Computed values

compound	space group	functional	remark	result
Mn2CrTaO6	R3	r2SCAN+U and HSE06	signs depend on the cell's orientation	piezoelectric stress coefficient (e11) -0.02 C/m²; piezoelectric stress coefficient (e14) -0.01 C/m²; piezoelectric stress coefficient (e15) 0.12 C/m²; piezoelectric stress coefficient (e22) 0.04 C/m²; piezoelectric stress coefficient (e31) -0.16 C/m²; piezoelectric stress coefficient (e33) 1.75 C/m²
BaGaAlO4	C2	DFT (r2SCAN)	signs depend on the cell's orientation	piezoelectric stress coefficient (e14) -0.25 C/m²; piezoelectric stress coefficient (e16) -0.49 C/m²; piezoelectric stress coefficient (e21) -0.42 C/m²; piezoelectric stress coefficient (e22) -0.95 C/m²; piezoelectric stress coefficient (e23) -0.14 C/m²; piezoelectric stress coefficient (e25) -0.26 C/m²
Gd3WO6(BO3)	P63	r2SCAN and HSE06	signs depend on the cell's orientation	piezoelectric stress coefficient (e14) -0.25 C/m²; piezoelectric stress coefficient (e15) 0.58 C/m²; piezoelectric stress coefficient (e31) 0.31 C/m²; piezoelectric stress coefficient (e33) 0.48 C/m²
tetragonal inverse spinel Zn2GeO4	-	DFT (r2SCAN)	signs depend on the cell's orientation	piezoelectric stress coefficient (e14) 0.01 C/m²
BaAu2GeSe2S2	C2	r2SCAN+rVV10 and r2SCAN	signs depend on the cell's orientation	piezoelectric stress coefficient (e34) 0.02 C/m²; piezoelectric stress coefficient (e36) 0.13 C/m²
boehmite (AlO(OH))	Cmc21	r2SCAN+rVV10 and r2SCAN	signs depend on the cell's orientation	piezoelectric stress coefficient (e15) -0.07 C/m²; piezoelectric stress coefficient (e24) -1.07 C/m²; piezoelectric stress coefficient (e31) -0.22 C/m²; piezoelectric stress coefficient (e32) -0.76 C/m²; piezoelectric stress coefficient (e33) -0.50 C/m²
CaCu2GeS4	I-42m	DFT (r2SCAN)	signs depend on the cell's orientation	piezoelectric stress coefficient (e14) -0.32 C/m²; piezoelectric stress coefficient (e36) -0.81 C/m²
19H-SiC	P3m1	DFT (r2SCAN)	signs depend on the cell's orientation	piezoelectric stress coefficient (e15) 0.02 C/m²; piezoelectric stress coefficient (e22) -0.01 C/m²; piezoelectric stress coefficient (e31) -0.02 C/m²; piezoelectric stress coefficient (e33) 0.08 C/m²
In4As3P	P-43m	r2SCAN+rVV10 and r2SCAN	signs depend on the cell's orientation	piezoelectric stress coefficient (e14) 0.06 C/m²
Sr4O(SeO3)Se2	Pm	DFT (r2SCAN)	signs depend on the cell's orientation	piezoelectric stress coefficient (e31) -0.32 C/m²; piezoelectric stress coefficient (e32) -0.85 C/m²; piezoelectric stress coefficient (e33) 0.45 C/m²; piezoelectric stress coefficient (e35) -0.03 C/m²
Zn2TeSe	P-4m2	r2SCAN+rVV10 and r2SCAN	signs depend on the cell's orientation	piezoelectric stress coefficient (e15) -0.02 C/m²; piezoelectric stress coefficient (e31) -0.03 C/m²
MgTaNbO6	P21212	DFT (r2SCAN)	signs depend on the cell's orientation	piezoelectric stress coefficient (e14) -0.04 C/m²; piezoelectric stress coefficient (e25) 0.01 C/m²; piezoelectric stress coefficient (e36) 0.03 C/m²
BiMg2ZrO6	R3	r2SCAN and HSE06	signs depend on the cell's orientation	piezoelectric stress coefficient (e11) 0.06 C/m²; piezoelectric stress coefficient (e14) -0.25 C/m²; piezoelectric stress coefficient (e15) -0.47 C/m²; piezoelectric stress coefficient (e22) -0.20 C/m²; piezoelectric stress coefficient (e31) 0.73 C/m²; piezoelectric stress coefficient (e33) 0.70 C/m²
Sr4CoMn2O9	P1	r2SCAN+U and HSE06	signs depend on the cell's orientation	piezoelectric stress coefficient (e11) -0.02 C/m²; piezoelectric stress coefficient (e12) 0.00 C/m²; piezoelectric stress coefficient (e13) 0.00 C/m²; piezoelectric stress coefficient (e14) 0.00 C/m²; piezoelectric stress coefficient (e15) -0.01 C/m²; piezoelectric stress coefficient (e16) 0.00 C/m²
BaAgZnF6	C2	r2SCAN and HSE06	signs depend on the cell's orientation	piezoelectric stress coefficient (e34) -0.06 C/m²; piezoelectric stress coefficient (e36) 0.49 C/m²
SrPdRhO6	P312	r2SCAN and HSE06	signs depend on the cell's orientation	piezoelectric stress coefficient (e14) -0.18 C/m²; piezoelectric stress coefficient (e22) -0.13 C/m²
Tl3Ga9O2S13	P-6	DFT (r2SCAN)	signs depend on the cell's orientation	piezoelectric stress coefficient (e11) -0.66 C/m²; piezoelectric stress coefficient (e22) -0.17 C/m²
CuGaTeS	I212121	DFT (r2SCAN)	signs depend on the cell's orientation	piezoelectric stress coefficient (e14) 0.04 C/m²; piezoelectric stress coefficient (e25) 0.09 C/m²; piezoelectric stress coefficient (e36) 0.05 C/m²
DyAgTe2	P-421m	r2SCAN+rVV10 and r2SCAN	signs depend on the cell's orientation	piezoelectric stress coefficient (e14) -0.11 C/m²; piezoelectric stress coefficient (e36) -0.61 C/m²
stannite Cu2CdGeS4	-	DFT (r2SCAN)	signs depend on the cell's orientation	piezoelectric stress coefficient (e14) -0.27 C/m²; piezoelectric stress coefficient (e36) -0.15 C/m²
PtCrSbO6	P42nm	r2SCAN+U and PBEsol+U	signs depend on the cell's orientation	piezoelectric stress coefficient (e15) -0.08 C/m²; piezoelectric stress coefficient (e31) -0.04 C/m²; piezoelectric stress coefficient (e33) 0.09 C/m²
BaAgB3S6	Cc	DFT (r2SCAN)	signs depend on the cell's orientation	piezoelectric stress coefficient (e11) 0.08 C/m²; piezoelectric stress coefficient (e12) -0.17 C/m²; piezoelectric stress coefficient (e13) -0.01 C/m²; piezoelectric stress coefficient (e15) -0.01 C/m²; piezoelectric stress coefficient (e24) 0.01 C/m²; piezoelectric stress coefficient (e26) -0.09 C/m²
CaCu2SiSe4	I-42m	DFT (r2SCAN)	signs depend on the cell's orientation	piezoelectric stress coefficient (e14) -0.24 C/m²; piezoelectric stress coefficient (e36) -0.88 C/m²
TaSeO5	P1	DFT (r2SCAN)	signs depend on the cell's orientation	piezoelectric stress coefficient (e21) -0.04 C/m²; piezoelectric stress coefficient (e22) 0.22 C/m²; piezoelectric stress coefficient (e23) -0.21 C/m²; piezoelectric stress coefficient (e24) 0.03 C/m²; piezoelectric stress coefficient (e25) -0.08 C/m²; piezoelectric stress coefficient (e26) -0.19 C/m²
BeSnSb2	I-42d	r2SCAN+rVV10 and r2SCAN	signs depend on the cell's orientation	piezoelectric stress coefficient (e14) -0.01 C/m²; piezoelectric stress coefficient (e36) -0.02 C/m²
half-Heusler ThPtSn	-	DFT (r2SCAN)	signs depend on the cell's orientation	piezoelectric stress coefficient (e14) 0.51 C/m²
LaCuFeO4(O2)	P1	r2SCAN+U and HSE06	signs depend on the cell's orientation	piezoelectric stress coefficient (e31) 0.00 C/m²; piezoelectric stress coefficient (e32) -0.50 C/m²; piezoelectric stress coefficient (e33) -0.33 C/m²; piezoelectric stress coefficient (e34) 0.20 C/m²; piezoelectric stress coefficient (e35) -0.21 C/m²; piezoelectric stress coefficient (e36) -0.10 C/m²
Cu2CdSiSe2S2	C2	DFT (r2SCAN)	signs depend on the cell's orientation	piezoelectric stress coefficient (e34) -0.17 C/m²; piezoelectric stress coefficient (e36) -0.17 C/m²
Ag2SiTe3	Cc	r2SCAN+rVV10 and r2SCAN	signs depend on the cell's orientation	piezoelectric stress coefficient (e31) 0.14 C/m²; piezoelectric stress coefficient (e32) -0.01 C/m²; piezoelectric stress coefficient (e33) 0.01 C/m²; piezoelectric stress coefficient (e35) -0.07 C/m²
Au2In2Se3S	C2	r2SCAN+rVV10 and r2SCAN	signs depend on the cell's orientation	piezoelectric stress coefficient (e14) 0.11 C/m²; piezoelectric stress coefficient (e16) 0.18 C/m²; piezoelectric stress coefficient (e21) 0.03 C/m²; piezoelectric stress coefficient (e22) -0.04 C/m²; piezoelectric stress coefficient (e23) -0.15 C/m²; piezoelectric stress coefficient (e25) 0.03 C/m²
La6MgSn2S14	P3	DFT (r2SCAN)	signs depend on the cell's orientation	piezoelectric stress coefficient (e11) 0.01 C/m²; piezoelectric stress coefficient (e14) 0.01 C/m²; piezoelectric stress coefficient (e15) 0.10 C/m²; piezoelectric stress coefficient (e22) -0.03 C/m²; piezoelectric stress coefficient (e31) 0.43 C/m²; piezoelectric stress coefficient (e33) -1.31 C/m²
Ag2Al2Te3Se	C2	r2SCAN+rVV10 and r2SCAN	signs depend on the cell's orientation	piezoelectric stress coefficient (e14) -0.04 C/m²; piezoelectric stress coefficient (e16) -0.09 C/m²; piezoelectric stress coefficient (e21) -0.16 C/m²; piezoelectric stress coefficient (e22) -0.02 C/m²; piezoelectric stress coefficient (e23) 0.13 C/m²; piezoelectric stress coefficient (e25) 0.08 C/m²